Sr$_3$SeTe$_2$ in P-3m1 | PET-MAD-S 1.6 (machine-learned potential) | lowest zone-center optical phonon frequency (negative if imaginary) 65.59 cm⁻¹ | orientation-averaged phonon thermal conductivity at 300 K 5.372 W m⁻¹ K⁻¹ | κ$_L$ (⊥ c, 300 K) 5.250 W m⁻¹ K⁻¹ | κ$_L$,c(300 K) 5.615 W m⁻¹ K⁻¹ | isotropic average of the lattice thermal conductivity tensor at 300 K in the absence of isotopic disorder 5.508 W m⁻¹ K⁻¹
Ni2IrPt in P4/mmm | r²SCAN | average spin moment per Ni atom including induced moments 1.16 μB
Au$_2$MgZn in P4/mmm, in the Au$_2$AgZn lattice | PBEsol+SOC | calculated E$_g$ 0.00 eV
fluorite-type PtAl2 in Fm-3m, -3.6% uniaxial strain along [001] | MEAM (force field) | lowest zone-center optical phonon frequency (negative if imaginary) 301.7 cm⁻¹
LiZn2InTe4 in I-42m | r²SCAN+rVV10 | electron effective mass 0.18 m₀
Sr$_3$Ga$_2$O$_6$ in I4/mmm, Sr$_{\mathrm{Ga}}$ defect | HSE06 | (1+/1-) defect level above the top of the valence band 0.91 eV | (1+/1-) defect level below the bottom of the conduction band 1.94 eV
Rb$_3$Na$_2$OsO$_6$ in C2/m | r²SCAN | μ$_{0M}$ 0.062 T | degree of spin polarisation at the Fermi energy 100 %
LaYMg in Cmcm | r²SCAN | La 5d projected DOS at the Fermi level (states/eV per La atom) 1.00 | La 4f projected DOS at the Fermi level (states/eV per La atom) 0.12 | Y 4d projected DOS at the Fermi level (states/eV per Y atom) 1.12